Compound	Symmetry	Theory	Result
WNi2Rh2	C2/m	r2SCAN	mean Bader charge (W) 0.98 e; mean Bader charge (Ni) -0.07 e; mean Bader charge (Rh) -0.42 e
InTaVO6	C2/c, no. 15	r2SCAN+U	mean Bader charge (In) 2.07 e; mean Bader charge (Ta) 3.01 e; mean Bader charge (V) 2.22 e; mean Bader charge (O) -1.22 e
Rh3Zn8	C2/m	r2SCAN	mean Bader charge (Rh) -0.72 e; mean Bader charge (Zn) 0.27 e
Ba2ZrS4	P2_1/m, no. 11	r2SCAN+rVV10	mean Bader charge (Ba) 1.51 e; mean Bader charge (Zr) 2.01 e; mean Bader charge (S) -1.26 e
CsW3Br3Cl4	P-31c, no. 163	r2SCAN+U+rVV10	mean Bader charge (Cs) 0.88 e; mean Bader charge (W) 1.13 e; mean Bader charge (Br) -0.64 e; mean Bader charge (Cl) -0.58 e
Sr2Rh3PdSn4	P-4m2, no. 115	r2SCAN	mean Bader charge (Sr) 1.42 e; mean Bader charge (Rh) -1.01 e; mean Bader charge (Pd) -0.74 e; mean Bader charge (Sn) 0.23 e
La2ScPt4Zn3	P-4m2, no. 115	r2SCAN	mean Bader charge (La) 1.63 e; mean Bader charge (Sc) 1.58 e; mean Bader charge (Pt) -1.33 e; mean Bader charge (Zn) 0.16 e
C26H16F8P2	P-1	r2SCAN+rVV10	mean Bader charge (C) 0.03 e; mean Bader charge (H) 0.08 e; mean Bader charge (P) 1.72 e; mean Bader charge (F) -0.69 e
chromium oxyhydroxide	Pmn2_1, no. 31	r2SCAN+U	mean Bader charge (Cr) 1.89 e; mean Bader charge (O) -1.26 e; mean Bader charge (H) 0.63 e
CrP2O7	C2, no. 5	r2SCAN+U	mean Bader charge (Cr) 2.21 e; mean Bader charge (P) 3.90 e; mean Bader charge (O) -1.43 e
Be(NH3)4Cl2	Pna2_1, no. 33	r2SCAN+rVV10	mean Bader charge (Be) 1.73 e; mean Bader charge (N) -1.34 e; mean Bader charge (H) 0.43 e; mean Bader charge (Cl) -0.79 e
Ag14ZnGe	Amm2, no. 38	r2SCAN	mean Bader charge (Ag) -0.02 e; mean Bader charge (Zn) 0.32 e; mean Bader charge (Ge) -0.05 e
Yb2YTaO7	Cmcm, no. 63	r2SCAN	mean Bader charge (Yb) 2.16 e; mean Bader charge (Y) 2.28 e; mean Bader charge (Ta) 3.04 e; mean Bader charge (O) -1.38 e
Na3La9O3(BO3)8	P-62m, no. 189	r2SCAN	mean Bader charge (Na) 0.89 e; mean Bader charge (La) 2.21 e; mean Bader charge (B) 2.40 e; mean Bader charge (O) -1.55 e
α-ammonium dinitramide ((NH4)(N3O4))	-	r2SCAN+rVV10	mean Bader charge (N) 0.02 e; mean Bader charge (H) 0.50 e; mean Bader charge (O) -0.52 e
Sr7Ca	Fm-3m	r2SCAN	mean Bader charge (Ca) -1.13 e
CaPd3B	P2_1/m, no. 11	r2SCAN	mean Bader charge (Ca) 1.39 e; mean Bader charge (Pd) -0.52 e; mean Bader charge (B) 0.17 e
LiTl2Br3	Pnma, no. 62	r2SCAN+rVV10	mean Bader charge (Li) 0.89 e; mean Bader charge (Tl) 0.68 e; mean Bader charge (Br) -0.75 e
Ba5In2Ge	I4/mcm, no. 140	r2SCAN	mean Bader charge (Ba) 1.02 e; mean Bader charge (In) -1.44 e; mean Bader charge (Ge) -2.24 e
Sc2PtSi	P21/m	r2SCAN	mean Bader charge (Sc) 1.63 e; mean Bader charge (Pt) -2.10 e; mean Bader charge (Si) -1.15 e
CsIn5Br6	C2/m, no. 12	r2SCAN+rVV10	mean Bader charge (Cs) 0.83 e; mean Bader charge (In) 0.70 e; mean Bader charge (Br) -0.72 e
La6AsP3S2	C2/m, no. 12	r2SCAN+rVV10	mean Bader charge (La) 1.67 e; mean Bader charge (As) -1.71 e; mean Bader charge (P) -1.80 e; mean Bader charge (S) -1.46 e
C10H11ClN3O4P	P-1, no. 2	r2SCAN+rVV10	mean Bader charge (C) 0.26 e; mean Bader charge (H) 0.13 e; mean Bader charge (P) 3.80 e; mean Bader charge (O) -1.37 e; mean Bader charge (N) -0.70 e; mean Bader charge (Cl) -0.25 e
HgCdSe2	Cm	r2SCAN+rVV10	mean Bader charge (Hg) 0.44 e; mean Bader charge (Cd) 0.81 e; mean Bader charge (Se) -0.62 e
calcium metagermanate perovskite	Pnma, no. 62	r2SCAN	mean Bader charge (Ca) 1.60 e; mean Bader charge (Ge) 2.56 e; mean Bader charge (O) -1.39 e
Y2Pd4InSn3	P-4m2, no. 115	r2SCAN	mean Bader charge (Y) 1.77 e; mean Bader charge (Pd) -1.00 e; mean Bader charge (In) 0.27 e; mean Bader charge (Sn) 0.06 e
CaY2S4	Pnma, no. 62	r2SCAN	mean Bader charge (Ca) 1.57 e; mean Bader charge (Y) 2.04 e; mean Bader charge (S) -1.41 e
C22H24Cd2N10O12S2	P-1, no. 2	r2SCAN+rVV10	mean Bader charge (Cd) 1.33 e; mean Bader charge (C) 0.27 e; mean Bader charge (O) -0.57 e; mean Bader charge (N) -0.44 e; mean Bader charge (H) 0.11 e; mean Bader charge (S) 0.04 e
Ca2AgZnN	P2_1/m, no. 11	r2SCAN	mean Bader charge (Ca) 1.37 e; mean Bader charge (Ag) -1.02 e; mean Bader charge (Zn) 0.13 e; mean Bader charge (N) -1.86 e
C7H6S4	P2_1/c, no. 14	r2SCAN+rVV10	mean Bader charge (C) -0.20 e; mean Bader charge (H) 0.04 e; mean Bader charge (S) 0.30 e
Ta4GaC2	Cmcm, no. 63	r2SCAN	mean Bader charge (Ta) 1.31 e; mean Bader charge (Ga) -1.16 e; mean Bader charge (C) -2.03 e
BaAgSbSe3	C2/c, no. 15	r2SCAN+rVV10	mean Bader charge (Ag) 0.28 e; mean Bader charge (Ba) 1.47 e; mean Bader charge (Sb) 0.88 e; mean Bader charge (Se) -0.88 e